Formula & Theory & Result \\
\hline
MoTe2, doped with 10^16.5 cm⁻³ Ti, grown at 720 °C with anion share 1 and 10^−4 bar of hydrogen, annealed at 600 °C & VASP (PBEsol with hybrid band edges) & log10 of the p-type carrier density in 1/cm³ 16.42; dopant supersaturation -0.675 eV \\
GaSb containing 10^20.53 Be atoms/cm³, grown at 700 °C and anion richness 1 (0 = anion-poor, 1 = anion-rich) & our DFT code (r2SCAN) & log10 of the p-type carrier density in 1/cm³ 20.53 \\
SnSe containing 10^18.83 Na atoms/cm³, grown at 370 °C and anion richness 1 (0 = anion-poor, 1 = anion-rich) & our DFT code (r2SCAN) & log10 of the p-type carrier density in 1/cm³ 19.65; base-10 logarithm of the equilibrium solubility in cm⁻³ 20.11; dopant supersaturation -0.256 eV \\
CuInSe₂–CuGaSe₂ alloy (5% CuGaSe₂) doped with Li to 10^15 cm⁻³ and grown at 350 °C at anion share 1 and copper share 0.8 & VASP (PBEsol with hybrid band edges) & log10 of the p-type carrier density in 1/cm³ 16.02; compensating charge density (log10 of the value in cm⁻³) 19.61; dopant supersaturation -0.827 eV \\
sample of GaSb with 10^19.65 Zn and 10^17.85 Te dopant atoms per cubic centimeter that was grown at 525 °C (anion share 1, hydrogen pressure 10^−1 bar) before annealing at 400 °C & VASP (PBEsol with hybrid band edges) & log10 of the p-type carrier density in 1/cm³ 19.64; compensating charge density (log10 of the value in cm⁻³) 17.52; base-10 logarithm of the equilibrium solubility in cm⁻³ 20.35; dopant supersaturation -0.234 eV \\
beryllium-doped GaSb containing 40 mol% AlSb, with a dopant concentration of 10^17.3 cm⁻³, after growth in 10^−3 bar of hydrogen at 400 °C and anion share 0.65 followed by annealing at 350 °C & HSE (33% exact exchange) defect energies in mass action & log10 of the p-type carrier density in 1/cm³ 17.26; dopant supersaturation -0.429 eV \\
Si, doped with 10^19.8 cm⁻³ B, grown at 1000 °C with 10^−2 bar of hydrogen, annealed at 375 °C & VASP (PBEsol with hybrid band edges) & log10 of the p-type carrier density in 1/cm³ 19.80; acceptor level E_A 0.0274 eV; dopant supersaturation 0.108 eV \\
GaAs, doped with 10^17 cm⁻³ Zn, grown at 650 °C with anion share 0.3 & VASP (PBEsol with hybrid band edges) & log10 of the p-type carrier density in 1/cm³ 16.98; base-10 logarithm of the equilibrium solubility in cm⁻³ 19.24; dopant supersaturation -0.827 eV \\
Al-doped 4H-SiC (N_Al = 10^18 cm⁻³, T_growth = 1700 °C, anion share = 1) & our DFT code (r2SCAN) & log10 of the p-type carrier density in 1/cm³ 17.45; dopant supersaturation -1.48 eV \\
gallium-doped silicon grown at 1200 °C with a dopant concentration of 10^20.4 cm⁻³ & our DFT code (r2SCAN) & log10 of the p-type carrier density in 1/cm³ 20.40; base-10 logarithm of the equilibrium solubility in cm⁻³ 20.51; dopant supersaturation -0.0676 eV \\
GaSe, doped with 10^16.55 cm⁻³ Mg, grown at 550 °C with anion share 1 & VASP (PBEsol with hybrid band edges) & log10 of the p-type carrier density in 1/cm³ 15.21 \\
GeSi:Cd (10% Si, N_Cd = 10^16.9 cm⁻³, T_growth = 650 °C) & HSE (25% exact exchange in Si, 33% in Ge) defect energies in mass action & log10 of the p-type carrier density in 1/cm³ 16.83 \\